[DFT-r2SCAN] platinum gallium germanide (Pt2GaGe) (Pmmn): nearest neighbours (Pt–Ge) = 2.55 Å, nearest neighbours (Pt–Ga) = 2.60 Å
[DFT-HSE06] calcium silver oxide (CaAg2O4) (I4_1/a), N at the O position: transition level below conduction band (+2/+1) = 1.58 eV, transition level above valence band (+1/0) = 1.40 eV
[r2SCAN+rVV10] yttrium copper telluride (Y5CuTe4) (I4/m), (310) surface plane: work function = 3.26 eV
[DFT-r2SCAN] yttrium molybdenum ruthenium boride (Y2MoRu5B2) (P4/mbm): resistivity times mean free path along worst axis = 23.6 ×10⁻¹⁶ Ω m²